First-principles data

When Nb2Pd3Se8 (Pbam) is calculated with DFT (r2SCAN), the vibrational free energy (50 K) is 31 meV/atom, the vibrational free energy (100 K) is 27 meV/atom, the vibrational free energy (200 K) is 8 meV/atom, the vibrational free energy (298 K) is -23 meV/atom, the vibrational free energy (600 K) is -158 meV/atom and the vibrational free energy (1000 K) is -396 meV/atom.